DFT results

monoclinic LaSbO4 (P21/c), native Sb interstitial by r2SCAN with HSE06 band edges (remark: further charges may be stable) => transition level (5+/3+) above Ev 1.79 eV, transition level (5+/3+) below Ec 3.17 eV, triple donor level (3+/2+) above Ev 3.63 eV, triple donor level (3+/2+) below Ec 1.33 eV, double donor level (2+/+) above Ev 3.66 eV, double donor level (2+/+) below Ec 1.30 eV
SrRu3O9 (P21/m), (021) surface, ending in half a plane of O over O, O, Ru2O, 3 O, O, SrO, 2 Ru, SrO, O, 3 O, Ru2O, O, O, 2 O and O by DFT-r2SCAN => surface energy per unit area 0.7 J m⁻²
Y3MgAg2 (P4/mmm) by DFT-r2SCAN => bulk modulus K 57 GPa
monoclinic ScNbF7 (C2/m) by r2SCAN+rVV10 => max. atomic moment 0.52 μB, spontaneous magnetization 0.00 T, energy change from FM to the most stable non-FM ordering -5 meV per magnetic atom
orthorhombic MnSn8Ge7F48 (Fmmm) by r2SCAN0 => volume per atom 18 A^3/atom
amorphous niobium-oxygen (28.6 at.% Nb and 71.4 at.% O), W-for-Nb substitution, mean of the individual site values by DFT-r2SCAN (remark: the same calculation in HSE06 failed its lab check; a learned potential made the glass) => donor level (+/0) above Ev 3.05 eV, acceptor level (0/-) above Ev 3.13 eV, transition level (+/-) above Ev 3.08 eV
orthorhombic Y2PdPtAl4 (Amm2) by DFT-r2SCAN => unscreened Drude plasma energy 3.90 eV, minimum Drude plasma frequency over polarization directions 2.85 eV, lowest volume plasmon energy Ep 15.25 eV, −ε′/ε″ (633 nm) 0.15, αs (opaque sample) 44 %, VLT (10 nm film) 25 %
orthorhombic La3Gd5O12 (I212121), T = 600 K by DFT-r2SCAN => frequency below which phonons contribute 50% of κL in 100 nm grains 53 cm^-1, frequency below which phonons contribute 90% of κL in 100 nm grains 121 cm^-1
In3AlSb4 (P-43m), O on Sb's site by r2SCAN+rVV10 with HSE06 band edges => transition level (+/-) above Ev 0.25 eV, transition level (+/-) below Ec 0.58 eV
orthorhombic CrVW2O8 (Cmmm) by r2SCAN+U (remark: has imaginary modes; without LO-TO splitting) => highest-frequency Γ mode without LO–TO splitting 818 cm^-1
tetragonal FeSn2 (I4/mcm) by DFT-r2SCAN => zz component of the Fe electric-field-gradient tensor in its principal axis system -0.73 ×10²¹ V/m², EFG asymmetry (Fe) 0.00, zz component of the Sn electric-field-gradient tensor in its principal axis system -10.8 ×10²¹ V/m², EFG asymmetry (Sn) 0.37
hexagonal Ca5Si7 (P-62m) by DFT-r2SCAN => nearest-neighbour Si–Si distance 2.38 Å, minimum Ca–Si interatomic distance 2.91 Å
Na2RuO4 (P21/c) by DFT-r2SCAN => magnetization M 0.0 Bohr magnetons per atom
δ-Sb2Te by vdW-DF3-opt2 => ρ_calc 6.45 g/cm^3, electronic density of states at the Fermi level N(EF) 0.06 per eV per atom
zinc-blende AlN, Mg-for-Al substitution, in the growth limit that most favours this defect by r2SCAN with HSE06 band edges (remark: further charges may be stable) => defect formation energy at mid-gap 1.31 eV
tetragonal SmVO4 (I41/a), electrons in the conduction band by DFT-HSE06 => thermoelectric power at room temperature and a carrier density of 1e+18 cm⁻³ -702 μV/K, thermoelectric power at room temperature and a carrier density of 1e+19 cm⁻³ -505 μV/K, thermoelectric power at room temperature and a carrier density of 1e+20 cm⁻³ -312 μV/K, thermoelectric power at room temperature and a carrier density of 1e+21 cm⁻³ -152 μV/K
orthorhombic Li3Pb2Cl7 (Cmc21) by r2SCAN+rVV10 => volume per atom 24 A^3/atom
ScMo2N3 (P-1) by DFT-r2SCAN => calculated band gap 0.4 eV
orthorhombic Rb2Te2O7 (Pbam) by DFT-r2SCAN => formation energy -1.4 eV/atom
triclinic La4MgMn3O12 (P-1) by r2SCAN+U => mean La Bader volume 17.4 Å³, mean Mg Bader volume 4.4 Å³, mean Mn Bader volume 7.1 Å³, mean O Bader volume 12.0 Å³
rhombohedral LaIn4SnS8 (R3m) by r2SCAN+rVV10 => perceptual lightness L* 56, colour parameter a* 3, colour coordinate b* -1, metric chroma C*ab 3
monoclinic K2NdP5O15 (Cc) by r2SCAN shifted to the HSE06 gap => n(0) 1.58, ε∞ 2.50, n at 589 nm 1.59, long-wavelength birefringence 0.006, birefringence Δn at 589 nm 0.007, constringence 78
TaO(PO4) (P4/n) by an optimally tuned hybrid with spin-orbit coupling => calculated band gap 6.3 eV
tetragonal CuAlBr4 (P-42c), Mg-for-Al substitution by r2SCAN+rVV10 with HSE06 band edges (remark: further charges may be stable) => number of unpaired spins in charge state 0 1, number of unpaired spins in charge state -1 0.00